Simulation summary

Q: What does r2SCAN give for CsVF3 (R-3m, rhombohedral)?
A: The cell volume (hexagonal axes, Z = 9) is 764.1 Å³.

Task: estimate the r2SCAN result for Zr3Fe5Al (C2/m, monoclinic).
Answer: cell volume 547.2 Å³ and number of atoms in the cell 36

Task: estimate the HSE06+D3(BJ) result for MoW3S7Te (P3m1, trigonal).
Answer: cell volume 209.1 Å³ and number of atoms in the cell 12

Task: estimate the PBEsol result for TaIrCoNi (Pmmm, orthorhombic).
Answer: cell volume 51.28 Å³ and number of formula units Z 1